Formula & Space group & Theory & Result \\
\hline
Ag2 In3 La3 Rh1 & P$\bar{6}$2m & r²SCAN & V$_{zz}$(La) 7.08 ×10²¹ V/m²; η$_{Q}$(La) 0.12; La quadrupolar coupling constant C$_{Q}$ (absolute value) 35.3 MHz; highest-frequency La NQR line 7.55 MHz; V$_{zz}$(Rh) -5.88 ×10²¹ V/m²; η$_{Q}$(Rh) 0.00 \\
As1 Be2 P3 Pb2 & C2 & the Bethe-Salpeter equation for an X-ray absorption spectrum (on r2SCAN's bands) & BSE absorption cross-section at the first Be K-edge peak 1.80 Mb \\